Simulation summary

Crystal & Space group & Theory & Result \\
\hline
Rb2LaPuO6 (rubidium lanthanum plutonium oxide) & Fm-3m, no. 225 & r²SCAN & unit cell volume 684.4 Å³; number of atoms in the cell 40 \\
Ca3YMn3O3(BO3)4 & Pm & r2SCAN+U & unit-cell volume (Z = 2) 574.1 Å³ \\
La4Ni6Pt2SiGe7 & I-42m, no. 121 & SevenNet-0 (machine-learned potential) & cell volume 710.1 Å³; number of formula units Z 2; volume per atom 17.75 Å³ \\
Rb4Au2O (rubidium gold oxide) & C2/m, no. 12 & r2SCAN+D3(BJ) & cell volume (Z = 2) 444.7 Å³ \\